SrWON2 [P1] was studied in r²SCAN, where its theoretical Eg of the non-polar reference phase equals 0.70 eV.